Formula, Space group, Theory, Result
Nb2Cr2C3, No. 12, r2SCAN, dNN(Cr–C) 1.96 angstrom; dNN(Nb–C) 2.16 angstrom
Na2Ba(SeO3)2, No. 2, r2SCAN, dNN(Se–O) 1.70 angstrom; dNN(Na–O) 2.30 angstrom; dNN(Ba–O) 2.69 angstrom
ScNbRh2Bi2, No. 31, r2SCAN, dNN(Nb–Rh) 2.54 angstrom; dNN(Rh–Bi) 2.69 angstrom; dNN(Sc–Rh) 2.77 angstrom
Ti2RuRh, No. 123, r2SCAN, dNN(Ti–Rh) 2.66 angstrom; dNN(Ti–Ru) 2.66 angstrom
TlBa2PuF8, No. 119, r2SCAN, dNN(Pu–F) 2.42 angstrom; dNN(Ba–F) 2.67 angstrom; dNN(Tl–F) 2.79 angstrom
Cs2RbSbBr6, P21/c, r²SCAN+rVV10, dNN(Sb–Br) 2.80 angstrom; dNN(Rb–Br) 3.27 angstrom; dNN(Cs–Br) 3.57 angstrom
Fe6Co5Ir, No. 71, r2SCAN, dNN(Fe–Co) 2.44 angstrom; dNN(Fe–Ir) 2.53 angstrom
Pt9AuAl2, P4/mmm, r2SCAN, dNN(Pt–Al) 2.67 angstrom; NN Pt–Pt separation 2.73 angstrom; dNN(Pt–Au) 2.76 angstrom
Cs3NbPoS3, No. 160, r²SCAN+rVV10, dNN(Nb–S) 2.27 angstrom; dNN(Nb–Po) 2.76 angstrom; dNN(Cs–S) 3.53 angstrom
Co3Pt, I4/mmm, r2SCAN, NN Co–Co separation 2.57 angstrom; dNN(Co–Pt) 2.57 angstrom
NaUO(PO4), No. 15, r²SCAN+U, dNN(P–O) 1.54 angstrom; dNN(U–O) 2.12 angstrom; dNN(Na–O) 2.26 angstrom
RbLiZrS3, No. 63, r2SCAN, dNN(Li–S) 2.32 angstrom; dNN(Zr–S) 2.59 angstrom; dNN(Rb–S) 3.34 angstrom
La7Ta3W4O30, No. 2, r2SCAN, dNN(W–O) 1.79 angstrom; dNN(Ta–O) 1.86 angstrom; dNN(La–O) 2.40 angstrom
CaCu3Ga5, No. 63, r2SCAN, dNN(Cu–Ga) 2.36 angstrom; dNN(Ca–Cu) 3.26 angstrom
Ba4AlIr2O10, No. 36, r2SCAN, dNN(Al–O) 1.77 angstrom; dNN(Ir–O) 1.95 angstrom; dNN(Ba–O) 2.58 angstrom
MnFe3O5, No. 63, r²SCAN+U, dNN(Fe–O) 1.96 angstrom; dNN(Mn–O) 2.13 angstrom
Rb3Sc(PO4)2, No. 164, r2SCAN, dNN(P–O) 1.52 angstrom; dNN(Sc–O) 2.10 angstrom; dNN(Rb–O) 2.74 angstrom
Zr2MnIr, P4/mmm, r2SCAN, dNN(Zr–Ir) 2.85 angstrom; dNN(Zr–Mn) 2.90 angstrom
Rb2LuF4, No. 139, r²SCAN+rVV10, dNN(Lu–F) 2.10 angstrom; dNN(Rb–F) 3.15 angstrom
Mg2Ag6Al, No. 136, r2SCAN, dNN(Ag–Al) 2.69 angstrom; dNN(Mg–Ag) 2.79 angstrom
CaScAuZn, No. 99, r2SCAN, dNN(Sc–Au) 2.85 angstrom; dNN(Sc–Zn) 2.88 angstrom; dNN(Ca–Zn) 3.20 angstrom
BaCd2, No. 74, r2SCAN, NN Cd–Cd separation 3.00 angstrom; dNN(Ba–Cd) 3.57 angstrom
Ag8GaAl4, Amm2, r2SCAN, dNN(Ag–Ga) 2.69 angstrom; dNN(Ag–Al) 2.73 angstrom; NN Ag–Ag separation 2.81 angstrom
LiPaSnSe4, No. 74, r²SCAN+rVV10, dNN(Li–Se) 2.63 angstrom; dNN(Pa–Se) 2.71 angstrom; dNN(Sn–Se) 2.94 angstrom
CsAg2AlF6, No. 148, r2SCAN, dNN(Al–F) 1.82 angstrom; dNN(Ag–F) 2.34 angstrom; dNN(Cs–F) 2.97 angstrom
Cu2BeSiS4, I-42m, r2SCAN, dNN(Be–S) 2.15 angstrom; dNN(Si–S) 2.16 angstrom; dNN(Cu–S) 2.27 angstrom
Ca2PdAu, No. 123, r2SCAN, dNN(Ca–Pd) 3.05 angstrom; dNN(Ca–Au) 3.11 angstrom
La2Pd4AlSn, No. 164, r2SCAN, dNN(Pd–Al) 2.69 angstrom; dNN(Pd–Sn) 2.73 angstrom; dNN(La–Pd) 3.00 angstrom
Rb3ZrSb2Te6, No. 12, r²SCAN+rVV10, dNN(Zr–Te) 2.96 angstrom; dNN(Sb–Te) 3.09 angstrom; dNN(Rb–Te) 3.59 angstrom
Ba4SrAu3, Cc, r2SCAN, dNN(Sr–Au) 3.16 angstrom; dNN(Ba–Au) 3.24 angstrom
CsMn2PuCl8, No. 148, r²SCAN+U, dNN(Mn–Cl) 2.29 angstrom; dNN(Pu–Cl) 2.74 angstrom; dNN(Cs–Cl) 3.82 angstrom
filled skutterudite SmFe4P12, -, r2SCAN, dNN(Fe–P) 2.24 angstrom; dNN(Sm–P) 2.98 angstrom